DFT results

* Na3Pd4P (space group P4/mmm): r2SCAN meta-GGA volume of the conventional unit cell (Z = 1) 184.0 Å³
* alpha-VNaO3: GGA-PBE volume of the conventional unit cell 598.1 Å³, number of atoms in the cell 40
* ScLiSe2 (space group #12): r2SCAN+D4 volume of the conventional unit cell (Z = 10) 806.8 Å³, volume per atom 20.17 Å³
* PdCs2F3Cl (space group #38): r2SCAN meta-GGA volume of the conventional unit cell 365.1 Å³, number of atoms in the cell 14, volume per atom 26.08 Å³
* Bi2RaO6 (space group #162): r2SCAN meta-GGA volume of the conventional unit cell (Z = 1) 163.4 Å³
* PtK2Te2 (space group #71): LAK volume of the conventional unit cell (10 atoms) 335.8 Å³, volume per atom 33.58 Å³
* Cu4SeS3 (space group #99): r2SCAN+rVV10 volume of the conventional unit cell 139.5 Å³, number of atoms in the cell 8, volume per atom 17.44 Å³
* Hg2CdZnS3Se (space group #6): GGA-PBEsol volume of the conventional unit cell 194.8 Å³, number of formula units Z 1
* Cr3Mo3Ge2 (space group #25): r2SCAN meta-GGA volume of the conventional unit cell (8 atoms) 112.6 Å³
* InSc2N3 (space group #164): CHGNet 0.3.0 (machine-learned potential) volume of the conventional unit cell (Z = 1) 72.03 Å³
* AgGeSb2 (space group #9): r2SCAN+rVV10 volume of the conventional unit cell 4098 Å³, number of atoms in the cell 160, volume per atom 25.61 Å³
* MnCd5Cl12 (space group #12): r2SCAN+U+rVV10 volume of the conventional unit cell (36 atoms) 876.6 Å³, volume per atom 24.35 Å³
* Mo2Hf2C3N (space group #47): MS-PBEl volume of the conventional unit cell (Z = 1) 90.57 Å³, volume per atom 11.32 Å³
* FeBiSrRaO6 (space group #216): r2SCAN+U volume of the conventional unit cell 561.2 Å³, number of atoms in the cell 40
* ZnO (space group #129): DFT-LDA (remark: doubtful: it relaxed to a cell whose proportions differ from the given one's by over 8%) volume of the conventional unit cell (Z = 2) 41.48 Å³
* LiLaTe2 (space group Pmmn): r2SCAN+rVV10 volume of the conventional unit cell 247.6 Å³, number of formula units Z 2
* Ni4Ca4Si3Ge (space group #146): HSE06 hybrid DFT volume of the conventional unit cell (hexagonal axes, 36 atoms) 691.4 Å³
* Al5Ga2As2Sb5 (space group #160): GGA-PBEsol volume of the conventional unit cell (hexagonal axes) 1145 Å³, number of atoms in the cell 42
* NbTi3Hf2N6 (space group #187): r2SCAN meta-GGA volume of the conventional unit cell 124.9 Å³, number of formula units Z 1, volume per atom 10.41 Å³
* LaLu2Ga2 (space group Fmmm): PET-OMAD-S (machine-learned potential) volume of the conventional unit cell (Z = 4) 510.6 Å³
* Sn2Pt5Lu3 (space group #194): r2SCAN meta-GGA volume of the conventional unit cell (Z = 2) 389.4 Å³
* Ni3Ru2Ir4 (space group C2/m): r2SCAN meta-GGA volume of the conventional unit cell 232.2 Å³, number of atoms in the cell 18, volume per atom 12.90 Å³
* Zn4As2Se (space group #81): r2SCAN+rVV10 volume of the conventional unit cell (Z = 8) 1165 Å³, volume per atom 20.80 Å³
* FeRuCaGe2 (space group #119): GGA-PBEsol volume of the conventional unit cell (Z = 2) 169.3 Å³, volume per atom 16.93 Å³